Formula & Symmetry & Case & Theory & Result \\
\hline
CrSCl & R3m, No. 160 & - & r²SCAN+rVV10 & net magnetic moment μ 1.00 μ_B/atom \\
Mg$_{2}$ZrAg & P4/mmm, No. 123 & - & DFT (r2SCAN) & resistivity–mean free path product along the worst axis 22.9 ×10⁻¹⁶ Ω m² \\
vacancy-ordered double perovskite Rb$_{2}$SnBr$_{6}$ & - & - & PET-MAD-S 1.6 (machine-learned potential) & atomic volume 34.3 A^3/atom \\
Y2MgMnO6 & P21/c & at 600 K & r²SCAN+U & median free path ℓ of the phonons that carry heat 25 nm; median group velocity of heat-carrying phonons 3.8 km s⁻¹; median phonon lifetime (heat-carrying modes) 4.6 ps \\